Simulation summary

- Nb2V10Au3Hg (Fmm2), double counting: fixed, bands: r2scan, kelvin: 600: r2SCAN+DMFT at 600 K with a fixed double counting relative DMFT spectral weight of the magnetic ions at the poorer gap edge (taken as 0 for no gap or a gap set by a wide band) 0.00 %, electronic heat capacity coefficient by DMFT 112 mJ/(mol K²)
- Sc6TeO12 (R-3): r2SCAN phonon entropy S_ph(50 K) 10 J/(mol K), phonon entropy S_ph(100 K) 55 J/(mol K), phonon entropy S_ph(200 K) 184 J/(mol K), phonon entropy S_ph(298 K) 308 J/(mol K), phonon entropy S_ph(600 K) 589 J/(mol K), phonon entropy S_ph(1000 K) 819 J/(mol K)
- cubic Ir2ZnAl (Fm-3m): r2SCAN E_above_hull 8 meV atom⁻¹, atomisation energy per atom 5.50 eV per atom, DOS at E_F 0.22 per eV per atom, bare electronic specific heat coefficient γ 2.08 mJ/(mol K²), calculated density 14.73 g/cc, E_form (SOC) -0.645 eV per atom
- B–Si–O–N glass (21.2 at.% B, 18.8 at.% Si, 40.8 at.% O and 19.2 at.% N): r2SCAN+rVV10 (remark: a learned potential made the glass; the cells have voids) vibrational entropy at 300 K 1.44 k_B per atom, zero-point vibrational energy 121 meV atom⁻¹
- orthorhombic SmVO3: r2SCAN+U Cv (T = 50 K) 13.5 J/(mol K), Cv (T = 100 K) 37.5 J/(mol K), Cv (T = 200 K) 77.5 J/(mol K), Cv (T = 298 K) 97.5 J/(mol K), Cv (T = 600 K) 116.5 J/(mol K), Cv (T = 1000 K) 121.5 J/(mol K)
- Y2Pt4SnSi3 (P-4m2): r2SCAN E_above_hull 67 meV atom⁻¹, atomisation energy per atom 5.87 eV per atom, DOS at E_F 0.51 per eV per atom, bare electronic specific heat coefficient γ 12.0 mJ/(mol K²), calculated density 10.59 g/cc, E_form (SOC) -1.034 eV per atom
- rhombohedral GaAlSe3 (R32): PET-OMAD-S (machine-learned potential) lowest Γ-point phonon frequency excluding acoustic modes (imaginary reported as negative) 68.21 cm⁻¹, mean linear expansion coefficient α at 300 K 12.04 10⁻⁶/K, Grüneisen constant γ at 300 K 1.454, C_p at 300 K 119.25 J/(mol K), S(298.15 K) 171.20 J/(mol K)
- tetragonal MgNi2Cu (I4/mmm): r2SCAN E_above_hull 122 meV atom⁻¹, atomisation energy per atom 3.73 eV per atom, DOS at E_F 0.56 per eV per atom, bare electronic specific heat coefficient γ 5.32 mJ/(mol K²), calculated density 7.08 g/cc
- tetragonal BaYTl2 (P4/mmm): ab initio molecular dynamics (r2SCAN, at a learned potential's melting point) ΔH_fus (AIMD) 69.2 kJ/mol, volume change on melting 11.2 %, mean atomic volume of the crystal at the computed melting point from first-principles molecular dynamics 34.48 Å3/atom, AIMD liquid density at the calculated melting point 6.87 g/cc, average atomic diffusion coefficient in the melt at the calculated melting point (AIMD) 1.0 10⁻⁵ cm²/s, electronic density of states at the Fermi energy, N(E_F), in the molten state at the predicted melting temperature (ab initio MD) 0.80 per eV and atom
- orthorhombic Li2Si3O7 (Pbcm): r2SCAN Cv (T = 50 K) 19 J/(mol K), Cv (T = 100 K) 58 J/(mol K), Cv (T = 200 K) 134 J/(mol K), Cv (T = 298 K) 185 J/(mol K), Cv (T = 600 K) 254 J/(mol K), Cv (T = 1000 K) 281 J/(mol K)
- monoclinic Eu2GeOsO8 (C2): r2SCAN E_above_hull 0.0 meV atom⁻¹, atomisation energy per atom 5.48 eV per atom, DOS at E_F 0.45 per eV per atom, bare electronic specific heat coefficient γ 12.6 mJ/(mol K²), calculated density 7.58 g/cc
- monoclinic Sc4COS2 (P2/m): r2SCAN E_above_hull 67 meV atom⁻¹, atomisation energy per atom 6.15 eV per atom, DOS at E_F 0.35 per eV per atom, bare electronic specific heat coefficient γ 6.64 mJ/(mol K²), calculated density 3.85 g/cc
- Pd2Al (Pd → Cu substitution at 2 of 16 Pd sites): r2SCAN (V_compound − V_elements)/V_elements -5.67 %, enthalpy of formation from the elements -0.7799 eV/atom, energy relative to competing phases 0.0042 eV/atom
- tetragonal HfTiIr2 (P4/mmm): r2SCAN E_above_hull 94 meV atom⁻¹, atomisation energy per atom 7.25 eV per atom, DOS at E_F 0.88 per eV per atom, bare electronic specific heat coefficient γ 8.24 mJ/(mol K²), calculated density 15.74 g/cc, E_form (SOC) -0.925 eV per atom
- tetragonal SrPtZn6 (P4/mmm): r2SCAN E_above_hull 117 meV atom⁻¹, atomisation energy per atom 2.33 eV per atom, DOS at E_F 0.45 per eV per atom, bare electronic specific heat coefficient γ 8.56 mJ/(mol K²), calculated density 7.42 g/cc, E_form (SOC) -0.285 eV per atom
- Mn2AlB2 MAB phase (Cmmm), -2% uniaxial strain along [001]: PBEsol+DMFT coefficient of the T-linear term in the electronic heat capacity 14.065 mJ/(mol K²)